| crystal | space group | method | unit cell volume [Å³] | number of atoms in the cell | volume per atom [Å³] |
|---|---|---|---|---|---|
| Ag₂CrO₄ | Pnma | r2SCAN+rVV10 | 374.6 | 28 | 13.38 |